PBEsol gives WVGe₄ [P4/mmm] a volume of the conventional unit cell (6 atoms) of 87.48 Å³. PBE+D3(BJ) predicts that NbAsI [P3m1] has a volume of the conventional unit cell of 68.75 Å³ and a number of atoms in the cell of 3. PBEsol predicts that NiTaSi [F-43m] has a volume of the conventional unit cell of 176.6 Å³ and a number of formula units Z of 4. PBEsol predicts that Ga₂Ni₂LaMg [P-3m1] has a volume of the conventional unit cell (Z = 1) of 105.3 Å³. r²SCAN+rVV10 predicts that MnBiSe₂Br [Pnma] has a volume of the conventional unit cell of 510.2 Å³ and a number of formula units Z of 4. PET-OMat-S (machine-learned potential) predicts that sudburyite (PdSb) has a volume of the conventional unit cell of 84.26 Å³ and a number of atoms in the cell of 4. r2SCAN predicts that LiCaBi [Pnma] has a volume of the conventional unit cell (Z = 4) of 312.4 Å³. r²SCAN+rVV10+SOC gives Ta₃WZr₂ [R-3m] a volume of the conventional unit cell (hexagonal axes) of 352.2 Å³ and a number of formula units Z of 3. PBE predicts that NbZrBa₂O₆ [P4/mmm] has a volume of the conventional unit cell (10 atoms) of 146.3 Å³. r²SCAN+D3(BJ) gives ordered Sn₀.₂Si₀.₈C [P3m1] a volume of the conventional unit cell (10 atoms) of 113.3 Å³ and a volume per atom of 11.33 Å³. r2SCAN predicts that Fe2Co2Cu5Au3 [Cm] has a volume of the conventional unit cell of 317.0 Å³ and a number of atoms in the cell of 24. PBEsol gives Al₂Zr₅C₃ [R-3m] a volume of the conventional unit cell (hexagonal axes) of 485.3 Å³ and a number of atoms in the cell of 30. r²SCAN+rVV10 gives CuLaSrTeSe₂ [Cmcm] a volume of the conventional unit cell of 690.0 Å³ and a number of atoms in the cell of 24. SevenNet-l3i5 (machine-learned potential) gives Li₂NaN₉ [C2/m] a volume of the conventional unit cell of 302.6 Å³ and a number of formula units Z of 2. PBE gives Sc₂BaO₄ [Cmcm] a volume of the conventional unit cell (28 atoms) of 384.2 Å³ and a volume per atom of 13.72 Å³. r²SCAN+rVV10 predicts that VTe₃ [P2₁/m] has a volume of the conventional unit cell (Z = 2) of 223.2 Å³ and a volume per atom of 27.90 Å³.